Simulation summary

With PET-OMAD-S (machine-learned potential), we obtain for Cu3AuN in Pm-3m a unit cell volume (5 atoms) of 58.35 Å³. Calculations on tetragonal Pd₂B in I4/mcm, No. 140 with DFT-PBE yield a unit cell volume (12 atoms) of 143.6 Å³. With TM, we obtain for orthorhombic CuHg₂AlSe₂S₂ in Fmm2, No. 42 a unit cell volume (32 atoms) of 744.2 Å³ and a volume per atom of 23.26 Å³. With DFT-PBEsol, we obtain for tetragonal Ti₅Rh₄Al in P4/mmm, No. 123 a unit cell volume of 147.1 Å³ and a number of formula units Z of 1. With DFT-r2SCAN, we obtain for cubic Ta₆AlSn in Pm3̄, No. 200 a unit cell volume (Z = 1) of 143.9 Å³. With DFT-HSE06, we obtain for HfZrNb2Si2 in I4mm a unit cell volume of 213.5 Å³ and a number of atoms in the cell of 12. Calculations on Ca5Au4In in P4/mmm with PET-OMAD-S (machine-learned potential) yield a unit cell volume of 236.5 Å³ and a number of formula units Z of 1. With DFT-PBEsol, we obtain for O3-NaRhO₂ a unit cell volume (hexagonal axes) of 129.3 Å³ and a number of formula units Z of 3.